formula  space group  functional  result
RhCa3Ba  P1  r²SCAN  Ca–Rh nearest-neighbor distance 2.77 angstrom; Ba–Rh nearest-neighbor distance 2.94 angstrom
PaSrRb2Se4  P2/m  r2SCAN+rVV10  Pa–Se nearest-neighbor distance 2.85 angstrom; Sr–Se nearest-neighbor distance 3.08 angstrom; Rb–Se nearest-neighbor distance 3.36 angstrom